Crystal; Symmetry; System; Theory; Remark; Result
CaAs; P-62m; -; Boltzmann equation in r2SCAN+rVV10; -; "share of the lattice thermal conductivity that is tunnelling between modes at 300 K by the Boltzmann equation in r2SCAN 5.40 %; ratio of the best direction's lattice thermal conductivity to the worst's at 300 K by the Boltzmann equation in r2SCAN 1.05; lattice thermal conductivity in its worst direction at 300 K by the Boltzmann equation in r2SCAN 5.42 W/(m K); mean width of the phonons, as a share of their frequency, at 300 K by the Boltzmann equation in r2SCAN 1.31 %; mean lattice thermal conductivity in r2SCAN with dispersion forces at 300 K 5.6 W/(m K)"
Sc4PtAg3; P4/mmm; -; HSE06; -; lowest optical phonon at the zone centre (negative if imaginary) 56.42 cm⁻¹
Ba2Ca2Sb2O; I4/mmm; electrons; r2SCAN+SOC; The undoped crystal's own electrons and holes change the coefficient by 10 μV/K or more up to 10¹⁸ per cm³ at 600 K and up to 10¹⁸ at 900 K, and the second set's often at heavier doping and lower temperature too. Those values hang on the gap, and on giving electrons and holes the same relaxation time. r2SCAN usually makes a gap too narrow. HSE06 gives these bands a gap of 0.72 eV; "Seebeck coefficient at 300 K (doping 1e+18 per cm³) -322 μV/K; Seebeck coefficient at 300 K (doping 1e+19 per cm³) -145 μV/K; Seebeck coefficient at 300 K (doping 1e+20 per cm³) -43 μV/K"
Li2SrMnCl8; P-1; -; r2SCAN+U+rVV10; -; largest spin moment within a sphere 3.16 μB